Calculated properties

| Crystal | Space group | System | Theory | Initial-state shift [eV] |
|---|---|---|---|---|
| La3AlS6 | Cmc2_1 | La 3d level, reference: fcc lanthanum, in space group 225 | r²SCAN | -1.62 |